First-principles data

r2SCAN+rVV10 run on rhombohedral CdCl6K2Zn [No. 148] finished: electron effective mass m* = 0.39 m_e
r2SCAN+rVV10 run on triclinic C18H18N2 [No. 2] finished: energy separation between the two highest valence bands = 0.11 eV
r2SCAN meta-GGA run on hexagonal BBaF2GaO3 [No. 190] finished: rigidity modulus = 42 GPa, tensile modulus = 107 GPa
r2SCAN meta-GGA run on hexagonal C2Hf4SiSn [No. 187] finished: shortest Hf–C distance = 2.27 Å, shortest Hf–Si distance = 2.80 Å, shortest Hf–Sn distance = 3.06 Å
r2SCAN meta-GGA run on trigonal MgPt2Zn2Zr [No. 164] finished: zirconium 4d density of states at the Fermi energy per eV per zirconium atom = 1.29, platinum 5d density of states at the Fermi energy per eV per platinum atom = 0.26, zinc 3d density of states at the Fermi energy per eV per zinc atom = 0.011
r2SCAN+rVV10 run on monoclinic MnSbSe4 [No. 12], T = 300 K finished: median speed of the phonons responsible for heat conduction along the hardest heat-flow direction = 1.2 km s⁻¹, κ-weighted median phonon lifetime for transport along the least conductive direction = 61 ps
r2SCAN meta-GGA run on monoclinic BiRhSr4 [No. 15] finished: crystallographic density D_x = 4.93 g cm⁻³
r2SCAN meta-GGA run on HfFeGe [I4/mmm] finished: N(E_F) with SOC = 0.47 per eV per atom
HSE06+D3(BJ) run on V3Te2 [I4/mmm] finished: calculated band-gap energy = 0.00 eV
r2SCAN+rVV10 run on tetragonal Al6IrNiRu4 [No. 99] finished: formation enthalpy = -0.78 eV/atom
B1WC run on rhombohedral Mg2S3SeZn2 [No. 160] finished: calculated minimum direct band gap = 2.842 eV
r2SCAN meta-GGA run on Cs20Li2Cu8GeNb8MoTe40 [C2] finished: rigidity modulus = 5 GPa, tensile modulus = 14 GPa
r2SCAN+U run on (01-12)-oriented 3R-CrCuO2 surface, top layer O, then CuCr finished: surface formation energy = 1.15 J/m^2
HSE06 + SOC run on monoclinic AgNbO8P2 [No. 12], conduction-band electrons finished: Seebeck coefficient S at T = 300 K and doping concentration 1e+18 cm⁻³ = -611 μV/K, Seebeck coefficient S at T = 300 K and doping concentration 1e+19 cm⁻³ = -414 μV/K, Seebeck coefficient S at T = 300 K and doping concentration 1e+20 cm⁻³ = -227 μV/K, Seebeck coefficient S at T = 300 K and doping concentration 1e+21 cm⁻³ = -90 μV/K
r2SCAN meta-GGA run on cubic AlCoMnPd [No. 216] finished: on-site magnetic moment m_Mn = 3.63 Bohr magnetons, on-site magnetic moment m_Co = 1.44 Bohr magnetons, on-site magnetic moment m_Pd = 0.25 Bohr magnetons, on-site magnetic moment m_Al = -0.09 Bohr magnetons
r2SCAN+rVV10 run on triclinic C15H8ClFO2 [No. 2] finished: formation enthalpy = -0.19 eV/atom
DFT (PBEsol) run on cubic CuNiSb [No. 216] finished: compression modulus = 130 GPa
r2SCAN + SOC run on Sr5Ta4O15 [P-3m1], holes finished: Seebeck coefficient S at T = 300 K and doping concentration 1e+18 cm⁻³ = 577 μV/K, Seebeck coefficient S at T = 300 K and doping concentration 1e+19 cm⁻³ = 380 μV/K, Seebeck coefficient S at T = 300 K and doping concentration 1e+20 cm⁻³ = 190 μV/K, Seebeck coefficient S at T = 300 K and doping concentration 1e+21 cm⁻³ = 65 μV/K
LAK run on tetragonal FePPt [No. 129] finished: electronic density of states near the Fermi level (within about 0.2 eV) = 0.652 states/eV per atom
r2SCAN meta-GGA run on (001)-oriented orthorhombic F5Rb2Sb surface [No. 63], 16.9 Å thick layer finished: surface IP = 6.39 eV
r2SCAN meta-GGA run on rhombohedral Cu2Rh2Zn3 [No. 166] finished: rhodium 4d density of states at the Fermi energy per eV per rhodium atom = 0.71, copper 3d density of states at the Fermi energy per eV per copper atom = 0.13, zinc 3d density of states at the Fermi energy per eV per zinc atom = 0.015
r2SCAN meta-GGA run on tetragonal Al16Hf4Ni3 [No. 123] finished: Re ε_r at 633 nm wavelength = -0.52, imaginary relative permittivity (2nk) at 633 nm = 22
r2SCAN shifted to the HSE06 gap run on monoclinic GaNbO6Sr2 [No. 12] finished: E_onset (direct absorption, α = 1/μm) = 5.11 eV, calculated absorption onset energy minus bandgap = 0.15 eV, E_onset (direct absorption, α = 10/μm) = 5.52 eV, direct-transition absorption coefficient α(589 nm) = 0.00 per μm, ideal solar cell efficiency η (thickness L = 0.5 μm, direct absorption) = 0.0 %
r2SCAN meta-GGA run on hexagonal IrMg4RuSn2 [No. 187], iridium-193 Mössbauer spectra finished: Ir isomer shift relative to Ir metal = 0.10 mm/s